Simulation summary

compound & symmetry & case & method & remark & result \\
\hline
Ba2PdPt & P21/m & - & DFT (r2SCAN) & - & unscreened Drude plasma frequency ħω_p 1.69 eV; minimum Drude plasma frequency over polarization directions 1.38 eV; lowest plasmon excitation energy 6.01 eV; opaque-surface solar absorptance α$_{sol}$ 55 %; visible light transmission (VLT) through a 10 nm film 37 %; spectral width of the hyperbolic regime 0.00 eV \\
triclinic Ga(SO$_{4}$)F & No. 2 & - & DFT (r2SCAN) & - & formation energy relative to the convex hull 0.0 meV/atom; cohesive energy E$_{c}$ 4.44 eV atom⁻¹; density ρ 3.83 g/cm³ \\
orthorhombic Zn$_{2}$NF & No. 33 & - & DFT (r2SCAN) & signs depend on the cell's orientation & d15 coefficient -4.0 pC/N; d24 coefficient -3.9 pC/N; d31 coefficient -0.1 pC/N; d32 coefficient 3.5 pC/N; d33 coefficient 5.7 pC/N \\
a-Al$_{0.7}$Ca$_{0.3}$O$_{1.35}$/GaN insulator-semiconductor interface & - & - & dielectric-dependent PBE0 & a learned potential made the glass & calculated band-gap energy of the gate insulator 6.87 eV \\
cubic Ca$_{6}$HfO$_{8}$ & No. 225 & - & DFT (r2SCAN) & - & SOC-corrected cohesive energy 6.10 eV atom⁻¹ \\
orthorhombic ScTi$_{2}$N$_{2}$ & No. 71 & - & DFT (r2SCAN) & - & imaginary dielectric function ε$_{2}$ (interband only) at 0.5 eV 26; imaginary dielectric function ε$_{2}$ (interband only) at 0.75 eV 21; imaginary dielectric function ε$_{2}$ (interband only) at 1 eV 19; imaginary dielectric function ε$_{2}$ (interband only) at 1.25 eV 18; imaginary dielectric function ε$_{2}$ (interband only) at 1.5 eV 18; imaginary dielectric function ε$_{2}$ (interband only) at 2 eV 13 \\
monoclinic Lu$_{4}$CoCl$_{5}$ & No. 12 & - & r²SCAN+rVV10 & - & net spin moment 0.00 Bohr magnetons per atom \\
orthorhombic PbPdO$_{2}$ & No. 74 & - & DFT (r2SCAN) & - & 6s-projected electron count per Pb site in the occupied bands 1.7; occupied Pb 6s band centre relative to E$_{F}$ -7.41 eV; 6p-projected electron count per Pb site in the occupied bands 1.2; occupied Pb 6p band centre relative to E$_{F}$ -4.40 eV; 4d-projected electron count per Pd site in the occupied bands 8.5; occupied Pd 4d band centre relative to E$_{F}$ -3.19 eV \\
rhombohedral ordered Ga$_{0.5}$Al$_{0.5}$Sb & No. 160 & Al and Ga on each other's sites, charge: 0 & r²SCAN+rVV10 & - & E$_{f}$ (close antisite pair) 0.00 eV \\
monoclinic C$_{10}$H$_{8}$N$_{2}$O$_{2}$ & No. 7 & - & r²SCAN+rVV10 & - & 2p-projected electron count per N site in the occupied bands 3.4; centroid of the occupied N 2p PDOS (E$_{VBM}$ = 0) -5.01 eV \\
monoclinic SrLaNiRuO$_{6}$ & No. 7 & (100) surface plane & DFT (r2SCAN) & may be polar & surface energy σ 1.38 J m⁻² \\
monoclinic NiPd$_{6}$Au$_{2}$ & No. 12 & - & DFT (r2SCAN) & - & DOS at E$_{F}$ with SOC 0.71 per eV per atom \\
hexagonal C$_{3}$H$_{3}$InO$_{6}$ & No. 173 & H$_{i}$ center & r²SCAN+rVV10 with HSE06 band edges & - & transition level (+/−) above E$_{v}$ 3.88 eV; transition level (+/−) below E$_{c}$ 2.93 eV \\
trigonal La$_{2}$O$_{2}$(CN$_{2}$) & No. 164 & at 300 K & DFT (r2SCAN) & - & lattice thermal conductivity κ$_{L}$ of an individual 100 nm crystallite along the a axis 6.4 W m-1 K-1; κ$_{L}$ ∥ b (within one 100 nm grain) 6.4 W m-1 K-1; c-axis κ$_{ph}$ within one 100 nm crystallite 3.0 W m-1 K-1 \\
4H-NbSe$_{2}$ & - & P$_{Se}$ center (site 1 of 4), 1 in 24 & rev-vdW-DF2 & - & electronic density of states near the Fermi level (within about 0.4 eV) 0.735 states/eV per atom \\
monoclinic Hf$_{3}$O$_{3}$N$_{2}$ & No. 8 & C$_{O}$ center, site 2a at 0.11 0 0.18 & hybrid DFT (HSE06) & further charges may be stable & transition level (4+/2−) above E$_{v}$ 2.03 eV; transition level (4+/2−) below E$_{c}$ 2.52 eV \\